DFT results

[r²SCAN] Mn4NiPt5 (space group Pmmm): maximum local spin magnetic moment μ_spin within a sphere = 4.02 μB
[r²SCAN] Eu5HSi3 (space group I422): maximum local spin magnetic moment μ_spin within a sphere = 6.85 μB, ΔE (lowest non-altermagnetic order minus lowest altermagnetic order) = -13 meV per magnetic atom